Simulation summary

tetragonal CoIn5La [P4/mmm] by DFT (r2SCAN) → 300 K lattice-scattering resistivity in the basal plane 13.17 μΩ cm, phonon contribution to the c-axis resistivity at 300 K 23.47 μΩ cm, EPC constant λ 0.229, 300 K electron mean free path 12.95 nm
cubic potassium metal [Im-3m], biaxial ε∥ = -2%, (001) plane by DFT (r2SCAN) → 300 K lattice-scattering resistivity in the basal plane 3.417 μΩ cm, phonon contribution to the c-axis resistivity at 300 K 3.532 μΩ cm, EPC constant λ 0.107, 300 K electron mean free path 66.06 nm [experimental value: unstrained K (Im-3m): resistivity 6.15 μΩ cm (273 K), resistivity 7.19 μΩ cm (293 K), electron–phonon coupling constant 0.13 (empirical, from tunnelling, Tc and specific heat)]
dhcp gold, P63/mmc starting geometry by DFT (r2SCAN) → 300 K lattice-scattering resistivity in the basal plane 3.069 μΩ cm, phonon contribution to the c-axis resistivity at 300 K 3.604 μΩ cm, EPC constant λ 0.231, 300 K electron mean free path 27.44 nm [experimental value: Au (Fm-3m): resistivity 2.4 μΩ cm (bulk value), resistivity 2.35 μΩ cm (bulk), electron–phonon coupling constant 0.13 (femtosecond pump-probe reflectivity)]
hexagonal Ag3Cu2La [P6/mmm], in the LaPt2Ag3 lattice by DFT (r2SCAN) → 300 K lattice-scattering resistivity in the basal plane 43.56 μΩ cm, phonon contribution to the c-axis resistivity at 300 K 14.04 μΩ cm, EPC constant λ 0.442, 300 K electron mean free path 6.416 nm
tetragonal InPd5Se [P4/mmm] by DFT (r2SCAN) → 300 K lattice-scattering resistivity in the basal plane 36.56 μΩ cm, phonon contribution to the c-axis resistivity at 300 K 26.08 μΩ cm, EPC constant λ 0.346, 300 K electron mean free path 7.380 nm
tetragonal AuMoV2 [P4/nmm] by DFT (r2SCAN) → 300 K lattice-scattering resistivity in the basal plane 29.57 μΩ cm, phonon contribution to the c-axis resistivity at 300 K 23.84 μΩ cm, EPC constant λ 0.585, 300 K electron mean free path 7.257 nm
hexagonal MoRu2 [P63/mmc] by DFT (r2SCAN) → 300 K lattice-scattering resistivity in the basal plane 16.18 μΩ cm, phonon contribution to the c-axis resistivity at 300 K 20.85 μΩ cm, EPC constant λ 0.777, 300 K electron mean free path 4.421 nm
PdWP2 [P63/mmc] by DFT (r2SCAN) → 300 K lattice-scattering resistivity in the basal plane 49.12 μΩ cm, phonon contribution to the c-axis resistivity at 300 K 38.30 μΩ cm, EPC constant λ 0.429, 300 K electron mean free path 6.348 nm
Ta3W2Mo [P3m1] by DFT (r2SCAN) → 300 K lattice-scattering resistivity in the basal plane 7.914 μΩ cm, phonon contribution to the c-axis resistivity at 300 K 9.043 μΩ cm, EPC constant λ 0.411, 300 K electron mean free path 9.803 nm
trigonal CScTeY [P-3m1], in the YScCSe lattice by DFT (r2SCAN) → 300 K lattice-scattering resistivity in the basal plane 27.45 μΩ cm, phonon contribution to the c-axis resistivity at 300 K 141.6 μΩ cm, EPC constant λ 0.165, 300 K electron mean free path 14.91 nm
hexagonal Al3CoIrNiZr3 [P-6] by DFT (r2SCAN) → 300 K lattice-scattering resistivity in the basal plane 123.5 μΩ cm, phonon contribution to the c-axis resistivity at 300 K 15.89 μΩ cm, EPC constant λ 0.349, 300 K electron mean free path 5.016 nm